Sr2ZnMnO2S2 [P3m1], at 300 K | r²SCAN | median mean free path of heat-carrying phonons: 28 nm | median group velocity of heat-carrying phonons: 2.5 km/s | median lifetime of the phonons responsible for heat conduction: 9.3 ps
BBa₃O₁₂P₃ [Ibca], at 300 kelvin | r²SCAN | median mean free path of heat-carrying phonons: 5.0 nm | median group velocity of heat-carrying phonons: 1.9 km/s | median lifetime of the phonons responsible for heat conduction: 2.6 ps
tungstenite (S₂W) [P6₃/mmc], at 300 kelvin | r2SCAN+rVV10 | median mean free path of heat-carrying phonons: 350 nm | median group velocity of heat-carrying phonons: 3.0 km/s | median lifetime of the phonons responsible for heat conduction: 64 ps
hexagonal Li3Sb [P63/mmc], at 300 K | r²SCAN | median mean free path of heat-carrying phonons: 18 nm | median group velocity of heat-carrying phonons: 2.6 km/s | median lifetime of the phonons responsible for heat conduction: 7.1 ps